DFT results

formula & space group & functional & result \\
\hline
AgCo2Se4 & Fd-3m & r2SCAN & convex hull distance ΔE$_{hull}$ 5 meV/atom; atomization energy per atom 3.49 eV per atom; N(E$_{F}$) 0.47 per eV per atom; γ$_{bare}$ 7.70 mJ/(mol K²); density 6.72 g/cm³ \\
SrLa$_{2}$P & R3m, #160 & r²SCAN+rVV10 & convex hull distance ΔE$_{hull}$ 55 meV/atom; atomization energy per atom 4.35 eV per atom; N(E$_{F}$) 0.31 per eV per atom; γ$_{bare}$ 2.92 mJ/(mol K²); density 4.22 g/cm³ \\
Ba4Bi5As2 & P2/m & r²SCAN+rVV10 & convex hull distance ΔE$_{hull}$ 40 meV/atom; atomization energy per atom 3.43 eV per atom; N(E$_{F}$) 0.38 per eV per atom; γ$_{bare}$ 9.7 mJ/(mol K²); density 7.48 g/cm³; E$_{form}$ (SOC) -0.922 eV per atom \\
Nb4GaC2P & P-6m2 & r2SCAN & convex hull distance ΔE$_{hull}$ 15 meV/atom; atomization energy per atom 6.64 eV per atom; N(E$_{F}$) 0.35 per eV per atom; γ$_{bare}$ 6.64 mJ/(mol K²); density 7.31 g/cm³ \\